Rb2EuP4O12 (space group I-4) by r2SCAN meta-GGA => volume 15.6 Å³/atom
AgHg2GaTe4 (space group I-42m) by HSE06 with spin-orbit coupling => calculated bandgap 0.32 eV